Simulation summary

Calculations on cubic ZnTa2N4 in Fd-3m with G0W0 from r2SCAN, before the exciton yield a calculated band gap by G0W0, before the exciton of 1.11 eV.